DFT results

[r2SCAN meta-GGA] FeB-type hafnium monosilicide: plasma frequency = 2.93 eV, rms Fermi velocity = 5.47 ×10⁵ m/s, resistivity times mean free path = 32.4 ×10⁻¹⁶ Ω m², lowest plasma frequency = 2.84 eV, highest plasma frequency = 3.04 eV, resistivity times mean free path along best axis = 29.6 ×10⁻¹⁶ Ω m²
[Slack's formula on r²SCAN's elastic constants] WYB4 in Pbam: lattice thermal conductivity at 300 K by Slack's formula = 50.5 W/(m K)
[r2SCAN meta-GGA] PbMgO3 in R3c, at 300 K: lattice thermal conductivity within one 100 nm grain (a) = 5.4 W/(m K), lattice thermal conductivity within one 100 nm grain (b) = 5.4 W/(m K), lattice thermal conductivity within one 100 nm grain (c) = 6.2 W/(m K)
[r2SCAN meta-GGA] Co5MnSc6 in Immm: field gradient Vzz (Mn) = 0.75 ×10²¹ V/m², field gradient's asymmetry (Mn) = 0.75, quadrupole coupling size (Mn) = 5.97 MHz, highest NQR line (Mn) = 1.64 MHz
[HSE06 hybrid DFT] Ba3SnS in R3c: computed least direct gap = 1.04 eV
[HSE06+D3] TlBr2 in Pnna: formation energy = -0.69 eV/atom
[r²SCAN + spin-orbit coupling] SbAsTeSe2 in R3m (remark: The undoped crystal's own electrons and holes change the coefficient by 10 μV/K or more up to 10¹⁹ per cm³ at 600 K and up to 10²⁰ at 900 K, and the second set's often at heavier doping and lower temperature too. Those values hang on the gap, and on giving electrons and holes the same relaxation time. r2SCAN usually makes a gap too narrow. HSE06 gives these bands a gap of 0.32 eV): undoped conductivity over relaxation time (a, 300 K) = 0.028 ×10¹⁸ per Ω m s, undoped conductivity over relaxation time (a, 600 K) = 0.53 ×10¹⁸ per Ω m s, undoped conductivity over relaxation time (a, 900 K) = 2.2 ×10¹⁸ per Ω m s, undoped conductivity over relaxation time (c, 300 K) = 0.016 ×10¹⁸ per Ω m s, undoped conductivity over relaxation time (c, 600 K) = 0.24 ×10¹⁸ per Ω m s, undoped conductivity over relaxation time (c, 900 K) = 0.95 ×10¹⁸ per Ω m s
[HSE06 hybrid DFT] β-hafnium molybdate in C2/c, -2% biaxial strain in the (001) plane: longest distance from Hf to its first shell of neighbours = 2.271 Å, strain normal to the (001) plane = 1.620 %